First-principles data

Ca3In2As4 (Pnnm) was studied in r²SCAN with spin–orbit coupling, where its depth of the split-off band below the valence-band maximum equals 0.27 eV, its VB spin splitting equals 0.00 meV, its VB spin-splitting coefficient α equals 0.00 eV Å, its spin splitting of the conduction band equals 0.00 meV and its conduction band spin splitting parameter αc equals 0.00 eV Å.

Within r²SCAN with spin–orbit coupling, ordered Ba0.5Sr0.5S (P4/mmm) is found to have a depth of the split-off band below the valence-band maximum of 0.16 eV, a VB spin splitting of 0.00 meV, a VB spin-splitting coefficient α of 0.00 eV Å, a spin splitting of the conduction band of 0.00 meV and a conduction band spin splitting parameter αc of 0.00 eV Å.

MgCaBr4 (C2/m) was studied in r²SCAN with spin–orbit coupling, where its depth of the split-off band below the valence-band maximum equals 0.51 eV, its VB spin splitting equals 0.00 meV, its VB spin-splitting coefficient α equals 0.00 eV Å, its spin splitting of the conduction band equals 0.00 meV and its conduction band spin splitting parameter αc equals 0.00 eV Å.

Sr3SeS2 (Immm) was studied in r²SCAN with spin–orbit coupling, where its depth of the split-off band below the valence-band maximum equals 0.23 eV, its VB spin splitting equals 0.00 meV, its VB spin-splitting coefficient α equals 0.00 eV Å, its spin splitting of the conduction band equals 0.00 meV and its conduction band spin splitting parameter αc equals 0.00 eV Å.

ordered Mg0.5Zn0.5S (Pna21) was studied in r²SCAN with spin–orbit coupling, where its depth of the split-off band below the valence-band maximum equals 0.066 eV, its VB spin splitting equals 0.00 meV, its VB spin-splitting coefficient α equals 0.09 eV Å and its spin splitting of the conduction band equals 0.00 meV.

Be2RaP2 (I4/mmm) was studied in r²SCAN with spin–orbit coupling, where its depth of the split-off band below the valence-band maximum equals 0.30 eV, its VB spin splitting equals 0.00 meV, its VB spin-splitting coefficient α equals 0.00 eV Å, its spin splitting of the conduction band equals 0.00 meV and its conduction band spin splitting parameter αc equals 0.00 eV Å.

Within r²SCAN with spin–orbit coupling, ordered Ga0.75Al0.25Sb (P-43m) is found to have a depth of the split-off band below the valence-band maximum of 0.69 eV, a VB spin splitting of 0.00 meV, a spin-orbit split-off energy of the conduction band of 0.014 eV and a spin splitting of the conduction band of 0.00 meV.

ZnCa2As2 (Cmc21) was studied in r²SCAN with spin–orbit coupling, where its depth of the split-off band below the valence-band maximum equals 0.24 eV, its VB spin splitting equals 0.00 meV, its VB spin-splitting coefficient α equals 0.15 eV Å and its spin splitting of the conduction band equals 0.00 meV.

Zn4TeSe2S (I-42m) was studied in r²SCAN with spin–orbit coupling, where its depth of the split-off band below the valence-band maximum equals 0.44 eV, its VB spin splitting equals 0.00 meV, its VB spin-splitting coefficient α equals 0.05 eV Å and its spin splitting of the conduction band equals 0.00 meV.

Li2NaCl3 (I4/mmm) was studied in r²SCAN with spin–orbit coupling, where its depth of the split-off band below the valence-band maximum equals 0.13 eV, its VB spin splitting equals 0.00 meV, its VB spin-splitting coefficient α equals 0.00 eV Å, its spin splitting of the conduction band equals 0.00 meV and its conduction band spin splitting parameter αc equals 0.00 eV Å.

defect chalcopyrite zinc gallium telluride (I-4) was studied in r²SCAN with spin–orbit coupling, where its depth of the split-off band below the valence-band maximum equals 0.85 eV, its VB spin splitting equals 0.00 meV, its VB spin-splitting coefficient α equals 0.12 eV Å, its spin splitting of the conduction band equals 2 meV and its conduction band spin splitting parameter αc equals 0.10 eV Å.

HgLiKTe2 (I-4m2) was studied in r²SCAN with spin–orbit coupling, where its depth of the split-off band below the valence-band maximum equals 0.74 eV, its VB spin splitting equals 0.00 meV, its VB spin-splitting coefficient α equals 0.09 eV Å, its spin splitting of the conduction band equals 0.00 meV and its conduction band spin splitting parameter αc equals 0.29 eV Å.